Simulation summary

CaPbS2 (I41/amd) by vdW-DF-cx -> volumetric mass density 5.30 g/cm³, energy relative to competing phases 16 meV/atom
Tc$_2$FeGe (Fm$\bar{3}$m, #225) by GGA-PBE -> volumetric mass density 9.90 g/cm³, energy relative to competing phases 23 meV/atom, cohesive energy (E$_{coh}$) 5.68 eV atom⁻¹, electronic density of states at the Fermi level N(E$_F$) 0.66 per eV per atom
Na$_2$SiP$_2$ (Ibam, #72) by r²SCAN+rVV10 -> volumetric mass density 2.11 g/cm³, energy relative to competing phases -43 meV/atom, cohesive energy (E$_{coh}$) 3.35 eV atom⁻¹
Hf$_3$AlC$_2$ MAX phase (P6$_3$/mmc, #194) by r2SCAN meta-GGA -> volumetric mass density 10.65 g/cm³, energy relative to competing phases -12 meV/atom, cohesive energy (E$_{coh}$) 7.22 eV atom⁻¹, electronic density of states at the Fermi level N(E$_F$) 0.22 per eV per atom [experimental value: density 10.65 g/cm³ (theoretical density from lattice parameters)]
Ti$_3$Cu (P4/mmm, #123) by r2SCAN meta-GGA -> volumetric mass density 5.37 g/cm³, energy relative to competing phases 102 meV/atom, cohesive energy (E$_{coh}$) 4.47 eV atom⁻¹, electronic density of states at the Fermi level N(E$_F$) 0.60 per eV per atom
NaMnTe$_2$ (Pc, #7) by r2SCAN meta-GGA -> volumetric mass density 4.48 g/cm³, energy relative to competing phases 160 meV/atom, cohesive energy (E$_{coh}$) 2.80 eV atom⁻¹, electronic density of states at the Fermi level N(E$_F$) 0.17 per eV per atom [experimental value: NaMnTe2 (P3m1): density 4.068 g/cm³ (single crystal, X-ray density, single-crystal X-ray diffraction)]
LiAl(CN$_2$)$_2$ (C2/m, #12) by r2SCAN meta-GGA -> volumetric mass density 2.42 g/cm³, energy relative to competing phases 34 meV/atom, cohesive energy (E$_{coh}$) 5.56 eV atom⁻¹
demicheleite-(I) (bismuth sulfide iodide) by rev-vdW-DF2 -> volumetric mass density 6.06 g/cm³ [experimental value: density 6.75 g/cm³ (paraelectric phase I, X-ray density)]
BiZnO2Cl (P4mm) by r2SCAN meta-GGA -> volumetric mass density 6.34 g/cm³, energy relative to competing phases 29 meV/atom, cohesive energy (E$_{coh}$) 3.62 eV atom⁻¹
CsTaO$_2$F$_2$ (P$\bar{6}$2m, #189) by r²SCAN+rVV10 -> volumetric mass density 6.06 g/cm³, energy relative to competing phases -24 meV/atom, cohesive energy (E$_{coh}$) 6.07 eV atom⁻¹
Eu$_2$BN$_2$Br (Pnnm, #58) by r2SCAN meta-GGA -> volumetric mass density 5.64 g/cm³, energy relative to competing phases 61 meV/atom, cohesive energy (E$_{coh}$) 5.11 eV atom⁻¹
Ca2MnFeSn2 (P-4m2) by r2SCAN meta-GGA -> volumetric mass density 4.83 g/cm³, energy relative to competing phases 131 meV/atom, cohesive energy (E$_{coh}$) 3.49 eV atom⁻¹, electronic density of states at the Fermi level N(E$_F$) 0.33 per eV per atom
bismuth oxide fluoride (Imm2, #44) by GGA-PBE -> volumetric mass density 8.21 g/cm³, energy relative to competing phases 83 meV/atom, cohesive energy (E$_{coh}$) 3.99 eV atom⁻¹ [experimental value: BiOF (E0_1 type, P4/nmm): density 9.1 g/cm³]
LaMnSi (P4/nmm) by GGA-PBE -> volumetric mass density 5.86 g/cm³, energy relative to competing phases 18 meV/atom, cohesive energy (E$_{coh}$) 4.72 eV atom⁻¹, electronic density of states at the Fermi level N(E$_F$) 0.58 per eV per atom
potassium fluoroborate (I$\bar{4}$2m, #121) by r2SCAN meta-GGA -> volumetric mass density 2.27 g/cm³, cohesive energy (E$_{coh}$) 4.99 eV atom⁻¹ [experimental value: KBF4 (orthorhombic, Pnma): density 2.498 g/cm³]
FeNiPtGe (Pmmm) by r2SCAN meta-GGA -> volumetric mass density 12.18 g/cm³, cohesive energy (E$_{coh}$) 4.92 eV atom⁻¹, electronic density of states at the Fermi level N(E$_F$) 0.379 per eV per atom
CaAlB$_3$O$_7$ (Cmme, #67) by r2SCAN meta-GGA -> volumetric mass density 3.45 g/cm³, energy relative to competing phases -5 meV/atom, cohesive energy (E$_{coh}$) 6.63 eV atom⁻¹ [experimental value: density 3.37 g/cm³ (johachidolite)]
RbAuS$_2$ (P4/mbm, #127) by r2SCAN meta-GGA -> volumetric mass density 5.36 g/cm³, energy relative to competing phases -19 meV/atom, cohesive energy (E$_{coh}$) 3.23 eV atom⁻¹
CaLaNiO$_4$ (P4/mmm, #123) by r2SCAN meta-GGA -> volumetric mass density 5.85 g/cm³, energy relative to competing phases 43 meV/atom, cohesive energy (E$_{coh}$) 5.80 eV atom⁻¹, electronic density of states at the Fermi level N(E$_F$) 0.07 per eV per atom
CsV$_2$As$_2$ (I4/mmm, #139), spin polarisation off by r²SCAN+rVV10 -> volumetric mass density 5.33 g/cm³, cohesive energy (E$_{coh}$) 3.86 eV atom⁻¹, electronic density of states at the Fermi level N(E$_F$) 0.978 per eV per atom
KLaCo2O5 (P4/mmm) by r²SCAN+U -> volumetric mass density 5.33 g/cm³, energy relative to competing phases 73 meV/atom
WNbSi4 (P4/mmm) by GGA-PBEsol -> volumetric mass density 7.757 g/cm³, mean nearest-neighbor separation 2.635 Å, unit-cell edge length a 3.225 Å, lattice parameter c 8.010 Å, ⟨d$_{NN}$⟩ (Nb site, 10-fold coordination) 2.665 Å
ScGaN2 (P-4m2) by GGA-PBEsol -> volumetric mass density 4.633 g/cm³, mean nearest-neighbor separation 2.005 Å, unit-cell edge length a 3.309 Å, lattice parameter c 4.671 Å, ⟨d$_{NN}$⟩ (Ga site, 4-fold coordination) 1.984 Å
V$_5$Ge$_3$ (I4/mcm, #140) by r2SCAN meta-GGA -> volumetric mass density 7.09 g/cm³, cohesive energy (E$_{coh}$) 4.80 eV atom⁻¹, electronic density of states at the Fermi level N(E$_F$) 0.34 per eV per atom
vanadyl arsenate (P4/n, #85) by r²SCAN+U -> volumetric mass density 3.97 g/cm³, energy relative to competing phases 11 meV/atom
LiScZn2Si2 (P-3m1) by r2SCAN meta-GGA -> volumetric mass density 4.22 g/cm³, energy relative to competing phases 21 meV/atom, cohesive energy (E$_{coh}$) 3.37 eV atom⁻¹, electronic density of states at the Fermi level N(E$_F$) 0.20 per eV per atom
KNaRhH$_5$ (Pmm2, #25) by r2SCAN meta-GGA -> volumetric mass density 2.69 g/cm³, cohesive energy (E$_{coh}$) 2.72 eV atom⁻¹
Al$_2$(HPO$_4$)(H$_2$PO$_4$)(PO$_4$) (P1, #1) by r2SCAN meta-GGA -> volumetric mass density 2.17 g/cm³, cohesive energy (E$_{coh}$) 5.27 eV atom⁻¹
BaAuBi (P63/mmc) by r2SCAN meta-GGA -> volumetric mass density 9.10 g/cm³, cohesive energy (E$_{coh}$) 3.51 eV atom⁻¹, electronic density of states at the Fermi level N(E$_F$) 0.04 per eV per atom
NiFe2TiO6 (R3) by r²SCAN+U -> volumetric mass density 5.15 g/cm³, energy relative to competing phases 28 meV/atom
LiSr$_2$AlO$_4$ (Cmc2$_1$, #36) by r2SCAN meta-GGA -> volumetric mass density 4.20 g/cm³, cohesive energy (E$_{coh}$) 5.43 eV atom⁻¹
Fe$_8$Hg$_2$Al$_3$B$_8$ (Immm, #71) by r2SCAN meta-GGA -> volumetric mass density 8.01 g/cm³, cohesive energy (E$_{coh}$) 4.88 eV atom⁻¹, electronic density of states at the Fermi level N(E$_F$) 0.187 per eV per atom